DFT results

LaAuCo2 in R3m / SevenNet-0 (machine-learned potential) / unit cell volume (hexagonal axes) 233.6 Å³ / number of formula units Z 3